Calculated properties

| Formula | Space group | System | Theory | Remark | Result |
|---|---|---|---|---|---|
| TiNbSi$_4$ | F222 | - | LDA | - | length of lattice vector a 4.749 angstrom; b-axis length 8.198 angstrom; unit-cell parameter c 8.528 angstrom |
| MgPt$_2$Ga | P4/mmm | - | r²SCAN | - | formation enthalpy -0.77 eV atom⁻¹ |
| KSi$_2$N$_3$ | Cc | - | HSE06 | - | computed energy band gap 4.08 eV |
| KTiS$_2$ | P6$_3$/mmc | - | r²SCAN | - | bulk elastic modulus 59 GPa |
| Ti(SCN)$_2$Cl$_2$ | P2/c | - | r2SCAN, of the electrons alone | - | refractive index anisotropy (Δn) 0.792; refractive index (RI) 2.066 |
| Sr$_2$CoTiO$_6$ | Fm$\bar{3}$m | - | r2SCAN+U | - | ρ 5.59 g/cm³ |
| Pa4UOs3 | Im-3m | - | r²SCAN | - | ρ 17.66 g/cm³; energy relative to the most stable decomposition products 236 meV/atom; cohesive energy (E$_{coh}$) 7.05 eV atom⁻¹; density of states at the Fermi energy 1.44 per eV per atom |
| Na$_2$PtC$_2$ | P$\bar{3}$m1 | - | GGA-PBE | - | formation enthalpy -0.06 eV atom⁻¹ |
| 3R-MoSSe | - | 2D slab, 4 layers | LDA | - | cleavage energy E$_{cl}$ 0.39 J/m^2 |
| GaAl$_2$P$_2$As | P3m1 | on the lattice of InAl2P2As | rSCAN | doubtful | electron effective mass m* 0.36 m_e |
| YScSb$_2$ | R$\bar{3}$m | - | r²SCAN | - | electrical resistivity at 300 K 19.6 μΩ cm |
| AgBaTeF | P4/nmm | - | r2SCAN+rVV10 | - | computed energy band gap 2.09 eV |